Computed values

| Crystal | Space group | Method | Remark | Result |
|---|---|---|---|---|
| amorphous Zn46Ga32Sn22 oxide | - | r2SCAN+rVV10 | a learned potential made the glass | material density 5.80 g/cm3 |
| W₃TiRh₂ | Fmm2, No. 42 | PET-MAD-S 1.6 (machine-learned potential) | without LO-TO splitting | ω_max(Γ) 344 1/cm |